Task: estimate the r2SCAN+rVV10 result for CaAuSb in P6$_{3}$/mmc, #194.
Answer: D$_{calc}$ 7.91 g/cm³, atomization energy per atom 3.84 eV/atom and electronic DOS g(E$_{F}$) 0.04 per eV per atom

Q: What does GGA-PBEsol give for NaCl-type InTe (remark: without LO-TO splitting)?
A: The ω$_{max}$(Γ) is 89 cm^-1.

Task: estimate the r2SCAN+rVV10 result for MgAl$_{2}$S$_{4}$ in R$\bar{3}$m, #166.
Answer: D$_{calc}$ 2.39 g/cm³, energy relative to the most stable decomposition products 38 meV per atom and atomization energy per atom 4.46 eV/atom

Q: What does HSE give for PbMg$_{2}$F$_{6}$ in P$\bar{3}$1m, #162?
A: The theoretical minimum direct band gap is 6.75 eV.

Task: estimate the r²SCAN result for SrSbSeF in C2/m, #12 (wavelength: 1378, thickness: 10).
Answer: reflectivity R(λ = 1378 nm) 56 %, Q$_{LSP}$ (−ε′/ε″) at 1378 nm 0.00, L* value 68, a* value 18, CIE b* 10 and chroma √(a*² + b*²) 21

Q: What does rev-vdW-DF2 give for LiSbS2 in R-3m?
A: The D$_{calc}$ is 3.95 g/cm³ and the energy relative to the most stable decomposition products is 14 meV per atom.

Task: estimate the r²SCAN result for Th$_{2}$Fe$_{2}$Co$_{9}$Ni$_{6}$ in R$\bar{3}$m, #166.
Answer: D$_{calc}$ 9.89 g/cm³, energy relative to the most stable decomposition products 42 meV per atom, atomization energy per atom 4.99 eV/atom and electronic DOS g(E$_{F}$) 0.76 per eV per atom

Task: estimate the HSE result for K$_{2}$Cu$_{2}$ZnO$_{4}$ in I4/mmm, #139.
Answer: theoretical band gap E$_{g}$ 1.9 eV